Calculated properties

HSE06 + SOC run on MgSnO3 (R3c), electrons finished: Seebeck coefficient S at T = 300 K and doping concentration 1e+18 cm⁻³ = -348 μV/K, Seebeck coefficient S at T = 300 K and doping concentration 1e+19 cm⁻³ = -163 μV/K, Seebeck coefficient S at T = 300 K and doping concentration 1e+20 cm⁻³ = -46 μV/K